Task: estimate the r²SCAN result for RuGa2 (space group Fddd, no. 70).
Answer: bulk modulus B0 180 GPa

Q: What does r2SCAN+U give for Na3TbMo2O6 (space group C2/m, no. 12) (remark: 4f levels left out)?
A: The formation energy relative to the convex hull is 15 meV atom⁻¹, the crystallographic density Dx is 5.75 g/cm^3 and the net magnetic moment excluding 4f moments is 0.00 μB per formula unit.

Task: estimate the r2SCAN+rVV10 result for Bi3AuS5 (space group C2/m).
Answer: elastic constant C11 56.3 GPa, elastic constant C12 33.5 GPa, elastic constant C13 43.8 GPa, elastic constant C22 81.2 GPa, elastic constant C23 31.0 GPa and elastic constant C33 90.4 GPa

Q: What does r2SCAN+U give for Cs2LiFe3F12 (space group R-3m)?
A: The minimum iron–fluorine bond distance d_min is 1.87 angstrom, the minimum lithium–fluorine bond distance d_min is 2.03 angstrom and the minimum cesium–fluorine bond distance d_min is 3.11 angstrom.

Task: estimate the HSE06 result for holes in PrAlH6 (space group R-3m).
Answer: absolute Seebeck coefficient S(T = 600 K) at doping level N = 1e+18 cm⁻³ 698 uV/K, absolute Seebeck coefficient S(T = 600 K) at doping level N = 1e+19 cm⁻³ 501 uV/K, absolute Seebeck coefficient S(T = 600 K) at doping level N = 1e+20 cm⁻³ 307 uV/K and absolute Seebeck coefficient S(T = 600 K) at doping level N = 1e+21 cm⁻³ 146 uV/K

Q: What does PBEsol give for Zr3Ni3Al2Ga (space group Amm2, no. 38)?
A: The atomic volume is 15.5 Å^3/atom.

Q: What does HSE06+BSE give for fcc Ar (space group Fm-3m) (+0.8% biaxial strain in the (111) plane)?
A: The binding energy of the lowest Q = 0 exciton is 2.484 eV, the E_opt (first bright exciton) is 7.694 eV and the RI at 589 nm (incl. excitons) is 1.392.
Experimentally, unstrained Ar (fcc, Fm-3m) has an exciton binding energy of 2.36 eV (Wannier series Rydberg from n>1 states; n=1 exciton deviates, exciton series spectra). Experimentally, unstrained Ar (solid, Fm-3m) has a refractive index of 1.29 (20 K).

Q: What does r2SCAN + spin-orbit coupling give for holes in NiPdSi (space group P-62m) (remark: The undoped crystal's own electrons and holes change the coefficient by 10 μV/K or more up to 10²¹ per cm³ at 300 K, up to 10²¹ at 600 K and up to 10²¹ at 900 K, and the second set's often at heavier doping and lower temperature too. Those values hang on the overlap, and on giving electrons and holes the same relaxation time)?
A: The absolute Seebeck coefficient S(T = 300 K) at doping level N = 1e+18 cm⁻³ is 10 uV/K, the absolute Seebeck coefficient S(T = 300 K) at doping level N = 1e+19 cm⁻³ is 10 uV/K, the absolute Seebeck coefficient S(T = 300 K) at doping level N = 1e+20 cm⁻³ is 10 uV/K and the absolute Seebeck coefficient S(T = 300 K) at doping level N = 1e+21 cm⁻³ is 9 uV/K.

Task: estimate the SG4 result for In3Al2AsSb4 (space group R3m, no. 160).
Answer: formation energy per atom -0.04 eV per atom

Q: What does r²SCAN give for Ni2CoTe2 (space group Ibam, no. 72)?
A: The N(EF) including spin-orbit coupling is 0.46 per eV per atom.

Task: estimate the r2SCAN+U and HSE06 result for BaMnO3 (space group P63cm).
Answer: maximum e33 over all directions 1.54 C/m², longitudinal d_max 7.5 pC/N, highest shear-mode piezoelectric charge coefficient 4.3 pC/N, absolute value of the hydrostatic piezoelectric charge coefficient 10.6 pC/N, effective g33 along the optimum direction 18.0 mV m/N and maximum effective transverse piezoelectric coefficient e31,f 0.32 C/m²

Q: What does r2SCAN+rVV10 give for C6H12Cl4Hg2N4 (space group Fddd, no. 70)?
A: The electric field gradient Vzz at N is -8.16 ×10²¹ V/m², the asymmetry parameter of the electric field gradient at N is 0.02, the abs(CQ) for N is 4.03 MHz, the highest N NQR frequency is 3.05 MHz, the electric field gradient Vzz at Cl is 18.6 ×10²¹ V/m² and the asymmetry parameter of the electric field gradient at Cl is 0.20.

Q: What does r²SCAN give for LiSrAs (space group Pnma, no. 62)?
A: The hole eff. mass (a direction) is 0.29 m₀, the c-axis hole effective mass is 0.69 m₀ and the hole effective mass along [010] is 0.97 m₀.

Task: estimate the r2SCAN+rVV10 result for Tl2YUSe4 (space group P2/m, no. 10).
Answer: calculated E_gap 0.37 eV

Task: estimate the r2SCAN + spin-orbit coupling result for Na2MoS4 (space group P21/m).
Answer: VB spin splitting 0.00 meV, valence-band linear Rashba/Dresselhaus spin-splitting coefficient 0.00 eV Å, spin-splitting energy ΔE (CB) 0.00 meV and k-linear conduction-band spin-splitting coefficient 0.00 eV Å

Q: What does r²SCAN give for BaSrYSbO6 (space group F-43m)?
A: The Ba 5p electron count per atom (filled states) is 5.9, the DOS-weighted average of E − E_VBM over occupied Ba 5p states is -10.58 eV, the Y 4d electron count per atom (filled states) is 1.4, the DOS-weighted average of E − E_VBM over occupied Y 4d states is -2.50 eV, the Sb 5s electron count per atom (filled states) is 0.7 and the DOS-weighted average of E − E_VBM over occupied Sb 5s states is -7.24 eV.